- CrAu3 (Pm-3m): PBEsol volume 16.5 Å³ per atom
- cubic TaPaBaO<sub>6</sub> (F-43m, No. 216): r²SCAN density 7.40 g/cm³, cohesive energy 7.15 eV/atom